Simulation summary

compound	space group	functional	result
IrTi2V	#131	r2SCAN	unit-cell volume 118.8 Å³; number of atoms in the cell 8
SrGa4	I4/mmm	r2SCAN	cell volume 209.7 Å³; number of atoms in the cell 10; volume per atom 20.97 Å³
Ca2S4Sn	#40	r2SCAN+rVV10	cell volume V (Z = 4) 676.8 Å³; volume per atom 24.17 Å³
CsSr2BiO5	Immm	SevenNet-l3i5 (machine-learned potential)	conventional cell volume 330.3 Å³; number of formula units Z 2; volume per atom 18.35 Å³